DFT results

Li$_8$S$_3$O (space group Pm$\bar{3}$m, #221) by DFT-r2SCAN (remark: doubtful: it includes the strain energy of another functional's geometry) => energy of mixing from Li2O and Li2S in the Fm-3m structure 87.89 meV/atom